[r²SCAN] Nb-Ir compound Nb5Ir (space group Cmmm): absorptive part of the interband relative permittivity at 3 eV = 19, absorptive part of the interband relative permittivity at 5 eV = 16
[r²SCAN+D3(BJ)-ATM+SOC] hafnium zirconium tin sulfide (Hf2ZrSnS8) (space group C2/m), ultrathin sheet, 3 layers thick: energy of cleavage = 0.3 J/m²
[r²SCAN] Bi3CmO6 (space group R3): energy above the hull (EAH) = 50 meV per atom, E_coh per atom = 4.55 eV atom⁻¹, theoretical density = 9.93 g/cm^3, total magnetization = 7 μB per formula unit, ΔE_f with SOC = -1.646 eV atom⁻¹
[r²SCAN] Sc-Ni-Al compound Sc6NiAl2 (space group P-62m): d(log moment)/d(log volume) = -0.06, bulk modulus B = 74.4 GPa
[r²SCAN+rVV10] In3AsSe3 (space group Pmn21): closest In–Se contact distance = 2.52 Å, closest In–As contact distance = 2.60 Å
[r²SCAN] AgInGeS4 (space group I-4): atomic volume = 24 Å³ per atom
[r²SCAN] Na2TiF6 (space group P321): B_0 = 35 GPa
[r²SCAN] barium tungsten nitride (BaWN3) (space group P1): effective hole mass along a direction 14° from the a axis = 0.80 m_0, effective hole mass along a direction tilted 14° from the normal to the a–b plane = 1.2 m_0, effective mass of holes at 2° to the ac-plane normal = 12 m_0
[HSE] magnesium mercury tin oxide (MgHgSn2O6) (space group R3): theoretical min. direct gap = 2.744 eV, hole effective mass (harmonic mean over directions) = 1.980 m_0
[r²SCAN] MgZrZnGa (space group Pmmm): B_0 = 92 GPa
[r²SCAN] cesium potassium thallium fluoride (CsKTl2F4) (space group P2/m): electron density-of-states effective mass = 0.71 m_0, 300 K effective density of conduction-band states N_C = 1.5e+19 cm^-3, energy distance from the lowest conduction band to the next = 0.63 eV, hole effective mass m_h* = 2.9 m_0, density of states effective mass of holes = 4.2 m_0, 300 K effective density of valence-band states N_V = 2.2e+20 cm^-3
[r²SCAN] potassium thallium beryllium fluoride (K3TlBe2F8) (space group P-3m1): energy above the hull (EAH) = 59 meV per atom, E_coh per atom = 4.47 eV atom⁻¹, theoretical density = 3.52 g/cm^3, ΔE_f with SOC = -3.078 eV atom⁻¹
[r²SCAN] Ba-Cu-Ag compound Ba2CuAg (space group Amm2): color coordinate L* = 77, CIE 1976 a* coordinate = -1, b* value = 13, C* value in CIELAB color space = 13
[r²SCAN+rVV10] barium nickel antimonide (Ba2NiSb2) (space group C2/m): average atomic basin volume of barium from Bader analysis = 29.4 Å3, average atomic basin volume of nickel from Bader analysis = 20.9 Å3, average atomic basin volume of antimony from Bader analysis = 40.6 Å3
[r²SCAN+rVV10] Nb3SeBr7 (space group P3m1): E(VB) − E(VB−1) = 0.00 eV
[r²SCAN] SbB3O6 (space group C2), (20-1)-oriented surface: valence band maximum below the vacuum level = 7.8 eV
[r²SCAN+rVV10] La[B(OH)4](SO4)·H2O (space group P-1): layer thickness z_max − z_min from atomic coordinates = 8.71 Å, interlayer d-spacing of the bulk = 8.27 Å, nearest atom-pair distance across the interlayer gap = 1.81 Å
[optB88-vdW] CaGeN (space group P4/nmm): electronic density of states near the Fermi level (within about 0.4 eV) = 0.174 states/eV per atom
[DFT-LDA] ruthenium cobalt silicide (Ru2Co3Si10) (space group R-3m): theoretical energy gap = 0.0 eV
[r²SCAN+rVV10] CsBaAsSe4 (space group P21/m): electric field gradient V_zz at Cs = -6.19 ×10²¹ V/m², η of the EFG at Cs = 0.55, magnitude of C_Q(Cs) = 0.514 MHz, highest NQR transition frequency for Cs = 0.107 MHz, electric field gradient V_zz at Ba = -6.97 ×10²¹ V/m², η of the EFG at Ba = 0.18
[r²SCAN+SOC] tin germanide (SnGe5) (space group Pmm2), neutral Sn vacancy, cell size N_atoms = 24: electronic density of states near the Fermi level (within about 0.4 eV) = 0.217 states/eV per atom
[r²SCAN] Ca-Rh compound CaRh2 (space group Fd-3m): vib. free energy (50 K) = 27 meV per atom, vib. free energy (100 K) = 23 meV per atom, vib. free energy (200 K) = 2 meV per atom, vib. free energy (298 K) = -30 meV per atom, vib. free energy (600 K) = -171 meV per atom, vib. free energy (1000 K) = -418 meV per atom
[SevenNet-0 (machine-learned potential)] IrAsTe (space group Pmn21), (100) plane strained biaxially by -1%: lowest optical phonon frequency at Γ (imaginary shown as negative) = 47.44 1/cm
[r²SCAN+rVV10 with HSE06 band edges] Sr4Se3S (space group P4/mmm), Sr self-interstitial, in the growth environment that most promotes this defect (remark: further charges may be stable): ΔH_f (E_F = E_VBM + E_g/2) = 1.86 eV